Computed values

Pd2CrV5 (space group P-4m2) was studied in rev-vdW-DF2 (remark: doubtful; another spin order may be lower), where its net magnetic moment equals 0.56 μB/formula unit.